Task: estimate the r2SCAN, harmonic, at constant volume result for trizirconium tetranitride (Zr3N4) in C2/m.
Answer: Cv (r2SCAN, harmonic, T = 298 K) 131.6 J/(mol K)

Q: What does r2SCAN, harmonic, at constant volume give for As1 Ni1 Sc1 in F-43m?
A: The Cv (r2SCAN, harmonic, T = 298 K) is 69.0 J/(mol K).

Task: estimate the r2SCAN, harmonic, at constant volume result for Ag in Pnnm.
Answer: Cv (r2SCAN, harmonic, T = 298 K) 24.4 J/(mol K)
Experimentally, Ag (fcc, Fm-3m) has a heat capacity of 25.1 J/(mol K) (293 K).

Q: What does r2SCAN, harmonic, at constant volume give for Co1 Ga2 V1 in Pnma?
A: The Cv (r2SCAN, harmonic, T = 298 K) is 92.8 J/(mol K).